Simulation summary

compound; symmetry; functional; result
KUO2(BO3); P1; r2SCAN+rVV10; "unit cell volume 121.7 Å³; number of atoms in the cell 8"
Ba3La3YO9; R3; r2SCAN; "volume of the conventional unit cell (hexagonal axes) 918.2 Å³; number of atoms in the cell 48; volume per atom 19.13 Å³"
thorium nitride chloride (ThNCl); P4/nmm; r2SCAN+SOC; "volume of the unit cell 117.0 Å³; number of atoms in the cell 6"
InSn2Se4; R-3m; optB86b-vdW; volume of the unit cell (hexagonal axes, 21 atoms) 551.0 Å³
ScHf2NbO8; I-4m2; PBEsol; "unit-cell volume 306.8 Å³; number of formula units Z 2"
C4H4Li2O6; C2; r2SCAN+rVV10; "cell volume V 573.4 Å³; number of atoms in the cell 64"
TbCoGe3; I4mm; r2SCAN; "cell volume V (10 atoms) 174.7 Å³; volume per atom 17.47 Å³"
In2NP; P3m1; HSE06; "unit cell volume (12 atoms) 242.5 Å³; volume per atom 20.21 Å³"